LaNi2Sn2 (I4/mmm) / r2SCAN meta-GGA / Fermi-level density of states: 0.75 per eV per atom